DFT results

According to r²SCAN, FeB-type TiSi (Pnma) has a mean atoms-in-molecules (AIM) charge on Ti of 1.26 e and a mean atoms-in-molecules (AIM) charge on Si of -1.26 e.
According to r²SCAN, SrCaPdO3 (Imm2) has a valence-band separation E_v1 − E_v2 of 0.30 eV.
According to r²SCAN+rVV10, Nb2WS6 (C2/m) has a ⟨V_Bader⟩(W) of 13.6 Å³, a ⟨V_Bader⟩(Nb) of 11.7 Å³ and a ⟨V_Bader⟩(S) of 23.0 Å³.
At the r²SCAN level, TaNb4In (C2/m) shows a R(450 nm) of 52 %, a R(550 nm) of 57 %, a R(633 nm) of 57 % and a R(650 nm) of 58 %.
According to r²SCAN+U, AcCoTcO6 (P312) has an EFG V_zz (Tc) of -13.6 ×10²¹ V/m², a Tc-site field-gradient asymmetry parameter of 0.04, an absolute value of eQV_zz/h at the technetium nucleus of 42.3 MHz, a Tc NQR frequency ν_NQR (highest line) of 7.06 MHz, an EFG V_zz (O) of -3.54 ×10²¹ V/m² and an O-site field-gradient asymmetry parameter of 0.39.
According to r²SCAN+rVV10, Im-3m Li(100) on P4/mmm NbRu(101) has a work of separation W_sep of 2.15 J m-2, a shortest nearest-neighbor distance across the interface of 2.66 Å and a contact potential difference V_CPD of -1.41 eV.
At the r²SCAN level, YPtZn2Al (Imm2) shows a DOS(E_F) of 0.48 per eV per atom.
At the r²SCAN+rVV10 with HSE06 band edges level, zirconium on the dysprosium site (Zr_Dy) in NaDySe2 (R-3m) (in the growth that favours it most) (remark: further charges may be stable) shows a formation energy (E_F = E_g/2) of -0.31 eV.
At the r²SCAN+U level, RbSrCrF6 (Imma) shows an effective electron mass in the a direction of 0.83 mₑ, an electron effective mass m_e* along the c direction of 12 mₑ and an electron effective mass along the b axis of 19 mₑ.
According to r²SCAN + spin-orbit coupling, Ag2HgSnSe2S2 (Fmm2) (remark: The undoped crystal's own electrons and holes change the coefficient by 10 μV/K or more up to 10¹⁹ per cm³ at 300 K, up to 10²⁰ at 600 K and up to 10²⁰ at 900 K, and the second set's often at heavier doping and lower temperature too. Those values, of which some even have their sign reversed, hang on the gap, and on giving electrons and holes the same relaxation time. r2SCAN usually makes a gap too narrow. HSE06 gives these bands a gap of 0.59 eV) has an intrinsic σ/τ at 300 K of 0.33 ×10¹⁸ per Ω m s, an intrinsic σ/τ at 600 K of 1.3 ×10¹⁸ per Ω m s and an intrinsic σ/τ at 900 K of 2.7 ×10¹⁸ per Ω m s.
At the r²SCAN+rVV10 level, C10H7F2MnO2 (P-1) shows an EFG V_zz (Mn) of 6.69 ×10²¹ V/m², a Mn-site field-gradient asymmetry parameter of 0.11, an absolute value of eQV_zz/h at the manganese nucleus of 53.4 MHz and a Mn NQR frequency ν_NQR (highest line) of 16.0 MHz.
According to r²SCAN, Ca3Rh2H (C2/c) has an absorption cross section per unit volume of a small sphere in water from 400 to 700 nm of 16 μm²/μm³ and an absorption cross section per unit volume of a small sphere in water from 700 to 1350 nm of 5.6 μm²/μm³.
According to HSE, Na2ThP2 (P-3m1) (+4.5% uniaxial strain along [0001]) has a calculated E_gap of 1.90 eV.
According to r²SCAN, TlVTeO6 (P312) has an electron DOS mass m_de of 2.3 mₑ, an effective conduction band density of states (300 K) of 8.8e+19 cm^-3, an energy separation to the next conduction band of 0.90 eV, a hole effective mass of 0.74 mₑ, a density of states effective mass of holes of 0.85 mₑ and a hole effective density of states (Nv) at 300 K of 2e+19 cm^-3.
At the r²SCAN level, a two-dimensional structure of CdI2 (cadmium iodide) shows an ionization potential (IP) of 6.69 eV.
At the r²SCAN+rVV10 level, the orthorhombic Na2PtO2(001)/cubic Si(110) interface shows a work of separation W_sep of 0.569 J m-2, a shortest nearest-neighbor distance across the interface of 3.01 Å and an interface dipole of -2.25 eV.
At the GGA-PBEsol level, ordered K2S0.5Se0.5 (R-3m) shows a mean high-frequency relative permittivity of 3.264, a direction-averaged n(0) of 1.807 and a birefringence (n_e − n_o) of -0.001.
According to DD-RSH-CAM, Sr6ZrO8 (Fm-3m) (at 4 GPa) has a calculated smallest direct gap of 7.005 eV.
At the r²SCAN+rVV10 level, ErHCl (R-3m) shows an occupation n_5d per Er atom of 2.0, an occupied Er 5d band centre relative to E_F of -4.62 eV, an occupation n_1s per H atom of 1.1, an occupied H 1s band centre relative to E_F of -6.69 eV, an occupation n_3p per Cl atom of 5.3 and an occupied Cl 3p band centre relative to E_F of -6.60 eV.
At the HSE level, MoO(SO4) (P-1) shows a phonon MFP at 50% of cumulative κ_L at 300 K from the HSE06 Boltzmann transport equation of 41.2 nm and a proportion of heat-carrying phonon scattering due to 4-phonon interactions at 300 K (Peierls-Boltzmann equation, HSE06 hybrid functional) of 33.7 %.
According to r²SCAN, Mn2Rh3Ge (P-3m1) has a μ_0M_s of 1.29 T and a DOS spin polarization at E_F of 46 %.
According to HSE06 with r²SCAN's spin-orbit shift, 1L-BiTeCl/1L-GeS (remark: unreliable, as it has next to no gap) has a calculated energy gap of GeS of 2.38 eV and a calculated energy gap of BiTeCl of 1.54 eV.
According to r²SCAN+rVV10, C16H8F8I4S2 (P-1) has an occupation n_5p per I atom of 4.8, an occupied I 5p band center relative to the valence band maximum of -1.74 eV, an occupation n_2p per F atom of 5.2 and an occupied F 2p band center relative to the valence band maximum of -6.33 eV.
At the r²SCAN level, Cr14VS20 (C2/m) shows a magnetic moment per atom of 0.00 μ_B/atom.
According to HSE, MoWB (P4/mbm) (1 + 1 superlattice) has a density of electronic states g(E) within roughly 0.4 eV on either side of the Fermi level of 0.439 states/eV per atom.
According to r²SCAN, Ti2TaZnC (P4/mmm) has an imaginary part of the dielectric constant due to interband transitions at 3 eV of 15 and an imaginary part of the dielectric constant due to interband transitions at 5 eV of 8.7.
According to r²SCAN, Y6As2PSe3 (C2/m) has an absorption cross section per unit volume of a small sphere in water from 400 to 700 nm of 8.4 μm²/μm³ and an absorption cross section per unit volume of a small sphere in water from 700 to 1350 nm of 26 μm²/μm³.
At the r²SCAN+rVV10 level, Na4Ag3Br8 (C2/m) shows a magnetic moment per atom of 0.02 μ_B/atom.
At the r²SCAN level, Sc3GaO6 (Cmc2_1) shows a rigidity modulus of 73.6 GPa, a Young's modulus E of 193 GPa, a lateral contraction ratio ν of 0.31, a D_calc of 4.52 g/cm³, a bulk modulus (K) of 172 GPa and a universal anisotropy of 1.5.
According to r²SCAN, V4Ru3Rh (P4/mmm) has a nearest-neighbour V–Ru distance of 2.56 Å and a nearest-neighbour V–Rh distance of 2.67 Å.
According to r²SCAN+rVV10 with HSE06 band edges, the WSi2(110)–1L-MoSi2N4 interface (remark: this method failed a lab check: a barrier's change between two contacts, against spectra) has an n-type Schottky barrier height of 0.402 eV and a p-type Schottky barrier height of 1.975 eV.
At the TASK level, ordered Mg0.25Zn0.75S0.5Se0.5 (R3m) shows a calculated E_gap of 0.80 eV.